DFT results

| Crystal | Space group | System | Theory | Result |
|---|---|---|---|---|
| SnFe3Ge2 | #191 | - | r2SCAN+DMFT at 600 K with a fixed double counting, paramagnetic | computed paramagnetic-phase band gap from dynamical mean-field theory 0.0 eV; largest equal-time local moment ⟨m_z²⟩^(1/2) from dynamical mean-field theory (DMFT) 1.99 Bohr magnetons; maximum single-axis long-lived local moment of the paramagnetic phase from DMFT 1.10 Bohr magnetons |
| Ni2CoTa | #59 | double counting: fixed, bands: r2scan, kelvin: 600 | r2SCAN+DMFT at 600 K with a fixed double counting, paramagnetic | computed paramagnetic-phase band gap from dynamical mean-field theory 0.0 eV; m*/m_DFT from DMFT 1.35; DMFT Sommerfeld coefficient C_el/T per formula unit 5.4 mJ/(mol K²); maximum single-axis long-lived local moment of the paramagnetic phase from DMFT 0.20 Bohr magnetons; largest equal-time local moment ⟨m_z²⟩^(1/2) from dynamical mean-field theory (DMFT) 1.40 Bohr magnetons |
| MgTi5N6 | C2/m | - | PBEsol+DMFT at 600 K with a fixed double counting, paramagnetic | computed paramagnetic-phase band gap from dynamical mean-field theory 0.0 eV; m*/m_DFT from DMFT 1.17; DMFT Sommerfeld coefficient C_el/T per formula unit 12.0 mJ/(mol K²); largest equal-time local moment ⟨m_z²⟩^(1/2) from dynamical mean-field theory (DMFT) 1.43 Bohr magnetons; maximum single-axis long-lived local moment of the paramagnetic phase from DMFT 0.09 Bohr magnetons |
| Mn3FeGe2 | Ibam | - | PBEsol+DMFT at 600 K with a fixed double counting, paramagnetic | computed paramagnetic-phase band gap from dynamical mean-field theory 0.0 eV; largest equal-time local moment ⟨m_z²⟩^(1/2) from dynamical mean-field theory (DMFT) 3.54 Bohr magnetons; maximum single-axis long-lived local moment of the paramagnetic phase from DMFT 3.34 Bohr magnetons |
| Mn4TaTi | #186 | double counting: fixed, bands: r2scan, kelvin: 600 | r2SCAN+DMFT at 600 K with a fixed double counting, paramagnetic | computed paramagnetic-phase band gap from dynamical mean-field theory 0.0 eV; maximum single-axis long-lived local moment of the paramagnetic phase from DMFT 0.73 Bohr magnetons; largest equal-time local moment ⟨m_z²⟩^(1/2) from dynamical mean-field theory (DMFT) 2.15 Bohr magnetons |
| Ni8Co2Li | #12 | - | r2SCAN+DMFT at 600 K with a fixed double counting, paramagnetic | computed paramagnetic-phase band gap from dynamical mean-field theory 0.0 eV; largest equal-time local moment ⟨m_z²⟩^(1/2) from dynamical mean-field theory (DMFT) 1.61 Bohr magnetons; maximum single-axis long-lived local moment of the paramagnetic phase from DMFT 0.90 Bohr magnetons |
| RuFe3NbHf | #160 | double counting: fixed, bands: r2scan, kelvin: 600 | r2SCAN+DMFT at 600 K with a fixed double counting, paramagnetic | computed paramagnetic-phase band gap from dynamical mean-field theory 0.0 eV; maximum single-axis long-lived local moment of the paramagnetic phase from DMFT 0.64 Bohr magnetons; largest equal-time local moment ⟨m_z²⟩^(1/2) from dynamical mean-field theory (DMFT) 1.90 Bohr magnetons |
| Li2Mg3VMo6N12 | P-31m | j: 0.3, double counting: fixed, bands: r2scan, kelvin: 600 | r2SCAN+DMFT at 600 K with J = 0.3 eV and a fixed double counting, paramagnetic | computed paramagnetic-phase band gap from dynamical mean-field theory 0.0 eV; maximum single-axis long-lived local moment of the paramagnetic phase from DMFT 0.80 Bohr magnetons; largest equal-time local moment ⟨m_z²⟩^(1/2) from dynamical mean-field theory (DMFT) 1.65 Bohr magnetons |